First-principles data

DFT-r2SCAN gives VIr7 [Fm-3m, No. 225] an average V Bader charge of 1.39 e and an average Ir Bader charge of -0.20 e.
DFT-r2SCAN predicts that δ-holmium(III) sulfide has an average Ho Bader charge of 1.98 e and an average S Bader charge of -1.32 e.
DFT-r2SCAN predicts that LaSc2Ni9 [P63/mmc, No. 194] has an average La Bader charge of 1.35 e, an average Sc Bader charge of 1.54 e and an average Ni Bader charge of -0.49 e.
DFT-r2SCAN gives Ba2Ag5Al5 [Pmmm] an average Ba Bader charge of 1.19 e, an average Ag Bader charge of -0.85 e and an average Al Bader charge of 0.37 e.
DFT-r2SCAN predicts that Si7C [P-43m, No. 215] has an average Si Bader charge of 0.35 e and an average C Bader charge of -2.43 e.
DFT-r2SCAN predicts that Rh2Pt3 [I4/mmm, No. 139] has an average Rh Bader charge of 0.22 e and an average Pt Bader charge of -0.15 e.
DFT-r2SCAN gives Cu2Ag3 [C2/m] an average Cu Bader charge of 0.04 e and an average Ag Bader charge of -0.03 e.
DFT-r2SCAN gives VSi2 [Fddd] an average V Bader charge of 0.88 e and an average Si Bader charge of -0.44 e.
r²SCAN+U+rVV10 gives PbMn3Br8 [R-3m, No. 166] an average Pb Bader charge of 1.17 e, an average Mn Bader charge of 1.36 e and an average Br Bader charge of -0.65 e.
r²SCAN+U gives LiLuCu2F8 [I422, No. 97] an average Li Bader charge of 0.94 e, an average Lu Bader charge of 2.38 e, an average Cu Bader charge of 1.43 e and an average F Bader charge of -0.77 e.
r²SCAN+rVV10 gives C30H28B2N2O4 [P-1, No. 2] an average C Bader charge of 0.08 e, an average H Bader charge of 0.05 e, an average B Bader charge of 2.29 e, an average O Bader charge of -1.36 e and an average N Bader charge of -1.46 e.
r²SCAN+rVV10 predicts that Sr6PdSb2 [P-62m, No. 189] has an average Sr Bader charge of 1.21 e, an average Pd Bader charge of -2.93 e and an average Sb Bader charge of -2.18 e.
DFT-r2SCAN gives TaCrIr2 [I4/mmm, No. 139] an average Ta Bader charge of 1.56 e, an average Cr Bader charge of 0.92 e and an average Ir Bader charge of -1.24 e.
r²SCAN+rVV10 predicts that MnAlTe4 [P2/m, No. 10] has an average Mn Bader charge of 0.83 e, an average Al Bader charge of 1.93 e and an average Te Bader charge of -0.69 e.
DFT-r2SCAN predicts that Sc2Ir3Al9 [Cmcm] has an average Sc Bader charge of 1.50 e, an average Ir Bader charge of -5.30 e and an average Al Bader charge of 1.43 e.
DFT-r2SCAN predicts that CaAu2Ge2 [I4/mmm, No. 139] has an average Ca Bader charge of 1.46 e, an average Au Bader charge of -0.69 e and an average Ge Bader charge of -0.04 e.
r²SCAN+rVV10 gives Ba3SnBr2 [Immm, No. 71] an average Ba Bader charge of 1.30 e, an average Sn Bader charge of -2.10 e and an average Br Bader charge of -0.90 e.
DFT-r2SCAN predicts that Ca2La3Ru [Immm] has an average Ca Bader charge of 0.35 e, an average La Bader charge of 0.42 e and an average Ru Bader charge of -1.97 e.
DFT-r2SCAN gives La6Ti3S14 [P3, No. 143] an average La Bader charge of 1.94 e, an average Ti Bader charge of 1.71 e and an average S Bader charge of -1.20 e.
r²SCAN+U predicts that cobalt borate phosphate [Cm, No. 8] has an average Co Bader charge of 1.45 e, an average B Bader charge of 2.42 e, an average P Bader charge of 3.89 e and an average O Bader charge of -1.52 e.
r²SCAN+rVV10 gives C10H5F4MnO2 [P-1, No. 2] an average Mn Bader charge of 1.06 e, an average H Bader charge of 0.12 e, an average C Bader charge of 0.35 e, an average O Bader charge of -1.20 e and an average F Bader charge of -0.68 e.
DFT-r2SCAN gives FrNaH2 [P4/nmm, No. 129] an average Fr Bader charge of 0.75 e, an average Na Bader charge of 0.83 e and an average H Bader charge of -0.79 e.
DFT-r2SCAN gives Bi2HgPdO6 [R3, No. 146] an average Bi Bader charge of 1.94 e, an average Hg Bader charge of 1.04 e, an average Pd Bader charge of 1.45 e and an average O Bader charge of -1.06 e.
DFT-r2SCAN gives Sr2Zn2O2TeS [P3m1] an average Sr Bader charge of 1.57 e, an average Zn Bader charge of 0.89 e, an average O Bader charge of -1.42 e, an average Te Bader charge of -0.91 e and an average S Bader charge of -1.18 e.